DFT results

| Formula | Symmetry | Method | Conventional cell volume (Z = 8) [Å³] |
|---|---|---|---|
| triclinic TeSO$_5$ | P-1 | DFT-r2SCAN | 772.2 |